Computed values

| formula | symmetry | theory | result |
|---|---|---|---|
| Ca2Bi2Se5 | P-3m1 | r²SCAN shifted to the HSE06 gap + SOC | long-wavelength refractive index 3.33; electronic contribution to the dielectric constant 11.1; RI at 589 nm 3.72; birefringence Δn at long wavelengths 0.300; birefringence Δn at 589 nm 0.120; direct-transition absorption onset at α = 1 × 10⁴ cm⁻¹ 0.84 eV |
| Rb3RuOF5 | I4mm | r²SCAN shifted to the HSE06 gap | long-wavelength refractive index 1.55; electronic contribution to the dielectric constant 2.41; RI at 589 nm 1.57; birefringence Δn at long wavelengths 0.133; birefringence Δn at 589 nm 0.150; νd 44 |
| C8H24As6BiN2RbS12 | R-3 | r²SCAN+rVV10 shifted to the HSE06 gap | long-wavelength refractive index 2.32; electronic contribution to the dielectric constant 5.38; RI at 589 nm 2.49; birefringence Δn at long wavelengths 0.281; birefringence Δn at 589 nm 0.362; νd 9.3 |
| Ag2Cr2SiS6 | C2/m | r²SCAN shifted to the HSE06 gap | long-wavelength refractive index 2.67; electronic contribution to the dielectric constant 7.11; RI at 589 nm 2.91; birefringence Δn at long wavelengths 0.087; birefringence Δn at 589 nm 0.172; direct-transition absorption onset at α = 1 × 10⁴ cm⁻¹ 2.79 eV |
| KInAl2Cl8 | R-3 | r²SCAN+rVV10 shifted to the HSE06 gap | long-wavelength refractive index 1.72; electronic contribution to the dielectric constant 2.95; RI at 589 nm 1.75; birefringence Δn at long wavelengths 0.007; birefringence Δn at 589 nm 0.008; νd 32 |
| LiMnIO6 | P312 | r²SCAN shifted to the HSE06 gap | long-wavelength refractive index 2.07; electronic contribution to the dielectric constant 4.27; RI at 589 nm 2.13; birefringence Δn at long wavelengths 0.221; birefringence Δn at 589 nm 0.251; νd 22 |
| Li3CmTe3 | R-3 | r²SCAN+rVV10 shifted to the HSE06 gap | long-wavelength refractive index 2.40; electronic contribution to the dielectric constant 5.78; RI at 589 nm 2.58; birefringence Δn at long wavelengths 0.004; birefringence Δn at 589 nm 0.004; νd 10 |
| PbCuScS3 | Cmcm | r²SCAN shifted to the HSE06 gap + SOC | long-wavelength refractive index 3.08; electronic contribution to the dielectric constant 9.50; RI at 589 nm 3.58; birefringence Δn at long wavelengths 0.067; birefringence Δn at 589 nm 0.098; direct-transition absorption onset at α = 1 × 10⁴ cm⁻¹ 2.37 eV |
| TlAg2IrCl6 | R-3 | r²SCAN+rVV10 shifted to the HSE06 gap | long-wavelength refractive index 2.03; electronic contribution to the dielectric constant 4.11; RI at 589 nm 2.09; birefringence Δn at long wavelengths 0.007; birefringence Δn at 589 nm 0.011; νd 21 |
| Tl3Ho3US8 | R-3m | r²SCAN+rVV10 shifted to the HSE06 gap | long-wavelength refractive index 2.36; electronic contribution to the dielectric constant 5.55; RI at 589 nm 2.47; birefringence Δn at long wavelengths 0.013; birefringence Δn at 589 nm 0.048; direct-transition absorption onset at α = 1 × 10⁴ cm⁻¹ 2.40 eV |
| CsTlI4 | P2_1/c | r²SCAN+rVV10 shifted to the HSE06 gap | long-wavelength refractive index 2.18; electronic contribution to the dielectric constant 4.75; RI at 589 nm 2.56; birefringence Δn at long wavelengths 0.066; birefringence Δn at 589 nm 0.248; direct-transition absorption onset at α = 1 × 10⁴ cm⁻¹ 2.14 eV |
| Li3MnSiO4(CO3) | P2_1/m | r²SCAN+U shifted to the HSE06 gap | long-wavelength refractive index 1.71; electronic contribution to the dielectric constant 2.92; RI at 589 nm 1.74; birefringence Δn at long wavelengths 0.093; birefringence Δn at 589 nm 0.107; νd 33 |
| MnP2O8 | C2/c | r²SCAN+U shifted to the HSE06 gap | long-wavelength refractive index 1.88; electronic contribution to the dielectric constant 3.53; RI at 589 nm 1.96; birefringence Δn at long wavelengths 0.151; birefringence Δn at 589 nm 0.178; νd 14 |
| Ba3MnRu2O9 | P-3m1 | r²SCAN+U shifted to the HSE06 gap | long-wavelength refractive index 2.66; electronic contribution to the dielectric constant 7.07; RI at 589 nm 3.28; birefringence Δn at long wavelengths 0.009; birefringence Δn at 589 nm 0.133; direct-transition absorption onset at α = 1 × 10⁴ cm⁻¹ 2.07 eV |
| (Br3)(AsF6) | P-1 | r²SCAN+rVV10 shifted to the HSE06 gap | long-wavelength refractive index 1.75; electronic contribution to the dielectric constant 3.05; RI at 589 nm 1.80; birefringence Δn at long wavelengths 0.484; birefringence Δn at 589 nm 0.573; νd 16 |
| CuMo2SbO8 | C2/c | r²SCAN shifted to the HSE06 gap | long-wavelength refractive index 2.87; electronic contribution to the dielectric constant 8.26; RI at 589 nm 2.87; birefringence Δn at long wavelengths 0.525; birefringence Δn at 589 nm 1.185; direct-transition absorption onset at α = 1 × 10⁴ cm⁻¹ 1.61 eV |